Calculated properties

According to r2SCAN+rVV10, NaLiPaCl6 (No. 163) has an E_above_hull of 0.0 meV atom⁻¹, a cohesive energy per atom of 4.17 eV/atom, a density of 3.41 g/cm3 and a ΔE_f with SOC of -2.225 eV/atom.

At the r2SCAN+rVV10 level, KBiCdCl6 (No. 163) shows an E_above_hull of 20 meV atom⁻¹, a cohesive energy per atom of 2.95 eV/atom, a density of 3.50 g/cm3 and a ΔE_f with SOC of -1.495 eV/atom.